At the PET-OMAD-S (machine-learned potential) level, GaAl₂PAs₂ (space group P3m1, No. 156) shows a cell volume (6 atoms) of 131.9 Å³ and a volume per atom of 21.98 Å³.
According to DFT-LDA, MoAg (space group Cmmm) has a unit cell volume of 61.84 Å³, a number of formula units Z of 2 and a volume per atom of 15.46 Å³.
At the PET-OMat-S (machine-learned potential) level, GeSi₅ (space group P31m, No. 157) shows a volume of the conventional unit cell (Z = 2) of 250.7 Å³.
According to MACE-MPA-0+D3(BJ) (machine-learned potential), InScO₃ (space group C2/m, No. 12) has a unit cell volume (Z = 4) of 255.7 Å³ and a volume per atom of 12.78 Å³.
At the GGA-PBEsol level, GaBNP (space group Pmc2₁, No. 26) shows a unit cell volume of 93.63 Å³ and a number of atoms in the cell of 8.
At the GGA-PBEsol level, Y2Hg2In (space group P4/mbm) shows a unit cell volume of 246.0 Å³ and a number of formula units Z of 2.
According to BLYP, HfZrSi₂S₂ (space group Imma, No. 74) has a volume of the conventional unit cell of 430.8 Å³ and a number of atoms in the cell of 24.
At the MACE-MPA-0 (machine-learned potential) level, MgGeO₃ (space group C2/c, No. 15) shows a unit cell volume of 489.5 Å³, a number of formula units Z of 8 and a volume per atom of 12.24 Å³.